Compound & Space group & System & Functional & Remark & Result \\
\hline
Mg$_3$BN$_3$ & P4/mmm, #123 & N vacancy defect, direct coordinates 0.5 0.5 0, Wyckoff symbol 1c & hybrid DFT (HSE06) & further charges may be stable & (3+/2+) thermodynamic transition level above the valence band edge 0.11 eV; (3+/2+) thermodynamic transition level below the conduction band edge 1.15 eV; (2+/+) thermodynamic transition level above the valence band edge 0.72 eV; (2+/+) thermodynamic transition level below the conduction band edge 0.54 eV; (+/0) thermodynamic transition level above the valence band edge 1.24 eV; (+/0) thermodynamic transition level below the conduction band edge 0.02 eV \\
Sc$_4$YAs$_5$ & Immm, #71 & - & DFT (r2SCAN) & - & Y 4d orbital occupancy per atom 2.1; Sc 3d orbital occupancy per atom 1.7; As 4s orbital occupancy per atom 1.6; arsenic 4s band centre (filled states only, Fermi level at zero) -10.61 eV; As 4p orbital occupancy per atom 4.1; arsenic 4p band centre (filled states only, Fermi level at zero) -2.54 eV \\
Al$_4$Y$_4$O$_{11}$ & P1, #1 & p-type carriers & HSE06 with spin–orbit coupling & - & maximum PF/τ at 300 K 7.8 ×10¹⁰ W/(m K² s); maximum PF/τ at 600 K 15 ×10¹⁰ W/(m K² s); maximum PF/τ at 900 K 20 ×10¹⁰ W/(m K² s) \\
SrGeB$_2$O$_6$ & R$\bar{3}$, #148 & - & r²SCAN+rVV10 & - & shear modulus G 64 GPa; Young modulus 166 GPa \\
SnMgSb$_2$(110) slab & I$\bar{4}$2d, #122 & SnMgSb2 termination above SnMgSb2, from the bulk band edges & hybrid DFT (HSE06) & - & surface ionization potential (IP) 5.07 eV \\
CuIr$_5$MoW$_5$ & Pm, #6 & - & HISS & - & electronic DOS in a window of about ±0.4 eV centered on the Fermi energy 0.422 states/eV per atom \\
MoAlSb & I4mm & - & DFT (r2SCAN) & - & distance between the nearest aluminum and antimony atoms 2.76 angstrom; distance between the nearest molybdenum and aluminum atoms 2.79 angstrom \\
yttrium manganese iridium phosphide (Y$_2$MnIr$_4$P$_3$) & #115 & - & DFT (r2SCAN) & - & DOS at E$_F$ with SOC 0.35 per eV per atom; cohesive energy per atom with spin-orbit coupling (SOC) 5.74 eV atom⁻¹ \\
VAgAsO$_6$ & C2/c, #15 & - & DFT (r2SCAN) & - & average spin moment m$_s$ per Ag site including the moments it induces 1 μB \\
Al$_3$Ga$_2$La$_3$ & Cmcm, #63 & - & DFT (r2SCAN) & - & average Bader charge of La 1.34 e; average Bader charge of Ga -1.94 e; average Bader charge of Al -0.05 e \\
Ba7O6 & P-3m1 & - & r²SCAN+rVV10 & - & E$_{form}$ -2.59 eV atom⁻¹ \\
InMg$_2$AgSe$_4$ & I$\bar{4}$2m, #121 & - & r²SCAN+rVV10 with HSE06 band edges & - & p-type pinning energy E$_{pin}$(p) − E$_{VBM}$ 0.84 eV; n-type pinning energy below the conduction band minimum 0.30 eV \\